[PBE+U] Rb3CrV2O8 (P-3m1): volume of the conventional unit cell (Z = 1) = 231.7 Å³